Computed values

Q: What does r2SCAN+rVV10 give for non-crystalline indium zinc aluminum oxide (In0.81Zn0.12Al0.07O1.44) (remark: a learned potential made the glass; this method failed its lab check; its conductivities tend to be low)?
A: The kAF (T = 600 K) is 0.878 W/(m K).

Q: What does DFT-PBEsol give for MgRuSi4 [Fmmm] (remark: doubtful: it relaxed to a cell whose proportions differ from the given one's by over 8%)?
A: The mean density of states in a window of roughly ±0.4 eV centred on EF is 0.159 states/eV per atom.

Q: What does DFT-r2SCAN give for MgFe2Rh3 [P4/mmm]?
A: The Mg magnetic moment is -0.04 μ_B and the Fe magnetic moment is 3.47 μ_B.

Q: What does r2SCAN+rVV10 give for InRuF6 [C2/m]?
A: The effective mass of holes at an angle of 2° to [10−1] is 38 m₀.

Task: estimate the DFT-HSE06 result for potassium yttrium carbonate [C2/c].
Answer: calculated bandgap energy 6.2 eV

Task: estimate the r2SCAN+rVV10 shifted to the HSE06 gap result for Fr3K2AgSb2 [R-3m].
Answer: calculated blueshift of the absorption onset from the bandgap 0.39 eV, lowest photon energy with direct absorption coefficient α_dir ≥ 10 μm⁻¹ 2.13 eV, absorption coefficient at 589 nm from direct transitions 9.0 per μm and ideal PCE at 0.5 μm absorber thickness (direct transitions only) 20.2 %

Task: estimate the DFT-r2SCAN result for KLaTe4(001) [P4/nbm].
Answer: surface energy γ 0.3 J/m2

Q: What does RPA@r2SCAN give for WMo [Cmmm]?
A: The E_form is 0.0 eV atom⁻¹.

Q: What does DFT-r2SCAN give for La3BiO2 [I4/mmm]?
A: The La 5d projected DOS at the Fermi level (states/eV per La atom) is 0.95, the La 4f projected DOS at the Fermi level (states/eV per La atom) is 0.16, the Bi 6s projected DOS at the Fermi level (states/eV per Bi atom) is 0.021, the Bi 6p projected DOS at the Fermi level (states/eV per Bi atom) is 0.11 and the O 2p projected DOS at the Fermi level (states/eV per O atom) is 0.040.

Task: estimate the DFT-r2SCAN result for La2TiZnAs2O2 [P-4m2].
Answer: magnitude of the Zn quadrupole coupling constant 8.75 MHz, highest nuclear quadrupole resonance frequency of zinc 2.63 MHz, electric field gradient (EFG) Vzz at arsenic nuclei 13.5 ×10²¹ V/m², EFG asymmetry parameter η at the As site 0.64, magnitude of the As quadrupole coupling constant 101 MHz and highest nuclear quadrupole resonance frequency of arsenic 54.0 MHz

Q: What does DFT-r2SCAN give for BaRhZnIn2 [P4/mmm]?
A: The ρλ figure of merit along the worst transport axis is 21.1 ×10⁻¹⁶ Ω m² and the current spin polarisation P is 12 %.

Task: estimate the DFT-r2SCAN result for Na5Er4Si4O16F [I-4].
Answer: E_form -3.2 eV atom⁻¹

Q: What does r2SCAN with HSE06 band edges give for Cl on O's site in GeSi2O6 [C2/c] (site 8f at 0.11 0.12 0.55)?
A: The ε(+1/0) − Ev is 4.00 eV, the Ec − ε(+1/0) is 2.63 eV, the ε(0/−1) − Ev is 4.50 eV and the Ec − ε(0/−1) is 2.13 eV.

Task: estimate the r2SCAN+rVV10 result for Au (001) on BN (0001) (layered boron nitride structure).
Answer: interface spacing 3.19 Å

Task: estimate the DFT-r2SCAN result for Zn3Al2Se6 [R3].
Answer: mean atomic volume 24 Å³ per atom

Task: estimate the DFT-r2SCAN result for RbTc2F11 [Ibam].
Answer: electric field gradient (EFG) Vzz at rubidium nuclei 2.67 ×10²¹ V/m², EFG asymmetry parameter η at the Rb site 0.80, magnitude of the Rb quadrupole coupling constant 8.61 MHz, highest nuclear quadrupole resonance frequency of rubidium 4.75 MHz, electric field gradient (EFG) Vzz at technetium nuclei -8.77 ×10²¹ V/m² and EFG asymmetry parameter η at the Tc site 0.04

Task: estimate the r2SCAN+SOC result for electron carriers in CdAlSbTe [R3m].
Answer: 300 K Seebeck coefficient when doped to 1e+18 carriers per cubic centimeter -210 uV/K, 300 K Seebeck coefficient when doped to 1e+19 carriers per cubic centimeter -86 uV/K and 300 K Seebeck coefficient when doped to 1e+20 carriers per cubic centimeter -91 uV/K

Q: What does DFT-r2SCAN give for LaZn2 [P-62m]?
A: The ⟨V_Bader⟩(La) is 24.1 Å3 and the ⟨V_Bader⟩(Zn) is 21.0 Å3.

Q: What does r2SCAN+rVV10 give for C14H8Cu2N14 [P2_1/c]?
A: The largest spin magnetic moment in an atom-centered sphere is 0.70 μ_B and the min E(other magnetic orders) − min E(altermagnetic orders) is -2.7 meV per magnetic atom.

Q: What does r2SCAN+rVV10 with HSE06 band edges give for interstitial H in 2H-MoSe2 [P63/mmc]?
A: The zero-phonon energy for hole capture at a centre of charge 0 is 1.05 eV, the reorganization energy for hole capture by the q = 0 defect is 0.14 eV, the mean phonon energy Eph for capture of a hole by the 0 charge state is 25 meV, the lower-bound Huang-Rhys factor for capture of a hole by the defect with charge 0 is 5.5, the classical energy barrier for hole capture by multiphonon emission at charge 0 is 1.50 eV and the PL peak position for radiative hole capture by the 0 charge state is 0.91 eV.

Q: What does DFT-r2SCAN give for Lu3Co [Pnma]?
A: The C11 is 89.8 GPa, the C12 is 42.8 GPa, the C13 is 40.4 GPa, the C22 is 76.0 GPa, the C23 is 50.0 GPa and the C33 is 86.3 GPa.

Q: What does DFT-HSE06 give for KLiAgF6 [C2]?
A: The calculated Eg (direct) is 2.26 eV.

Q: What does r2SCAN+U give for MgFeSnF6 [C2] (remark: has imaginary modes)?
A: The largest imaginary phonon frequency is -15 cm^-1, the upper limit of the phonon spectrum is 522 cm^-1 and the zone-center wavenumber νLO of the highest longitudinal mode is 522 cm^-1.

Task: estimate the DFT (LDA) result for the Pb_Ga defect (site 1 of 5) in In3Ga5Sb8 [P3m1] (1 out of 15) (remark: doubtful: it includes the strain energy of another functional's geometry).
Answer: substitution energy 0.8 eV

Q: What does r2SCAN+SOC give for Li6CrI8 [I4/mmm]?
A: The μ_orb of Cr (spins ∥ c) is 0.029 μ_B.

Task: estimate the DFT-r2SCAN result for delafossite CuAlO2 [R-3m].
Answer: rms displacement of O along one axis at 0 K 4.7 pm, rms displacement of O along one axis at 300 K 6.2 pm, rms displacement of Al along one axis at 0 K 4.1 pm, rms displacement of Al along one axis at 300 K 5.8 pm, rms displacement of Cu along one axis at 0 K 4.5 pm and rms displacement of Cu along one axis at 300 K 8.8 pm

Task: estimate the DFT-r2SCAN result for RbGaMo2O8 [P-3m1].
Answer: ΔE_hull 0.0 meV atom⁻¹, atomisation energy per atom 5.30 eV atom⁻¹ and ρ_calc 3.81 g/cm3

Q: What does r2SCAN+U+rVV10 give for Tl2CuBrCl3 [Cmmm]?
A: The electric field gradient (EFG) Vzz at thallium nuclei is 8.91 ×10²¹ V/m², the EFG asymmetry parameter η at the Tl site is 0.20, the electric field gradient (EFG) Vzz at copper nuclei is -13.7 ×10²¹ V/m², the EFG asymmetry parameter η at the Cu site is 0.81, the magnitude of the Cu quadrupole coupling constant is 73.0 MHz and the highest nuclear quadrupole resonance frequency of copper is 40.3 MHz.

Q: What does r2SCAN+rVV10 give for Cs2Ag2NpTe4 [C2/m]?
A: The electron effective mass mn* (density of states) is 4.1 m₀, the 300 K effective density of conduction-band states NC is 2.1e+20 cm^-3, the spacing of the two lowest conduction bands in the spin channel of the CBM is 0.00 eV, the hole mass is 1.0 m₀, the DOS effective mass m*_DOS (holes) is 3.0 m₀ and the valence-band effective DOS at 300 K is 1.3e+20 cm^-3.

Q: What does DFT-r2SCAN give for SrCu2GeS4 [I-42m]?
A: The Ge–S nearest-neighbor distance is 2.22 Å, the Cu–S nearest-neighbor distance is 2.38 Å and the Sr–S nearest-neighbor distance is 2.96 Å.

Task: estimate the DFT-HSE06 result for Ra2MgWO6 [Fm-3m].
Answer: calculated Eg (direct) 4.38 eV and calculated band gap with SOC 4.28 eV

Task: estimate the DFT-r2SCAN result for FeGa2N3 [I-4m2].
Answer: ρ_calc 5.79 g/cm3, energy above the convex hull of competing phases 44 meV atom⁻¹ and atomisation energy per atom 4.56 eV atom⁻¹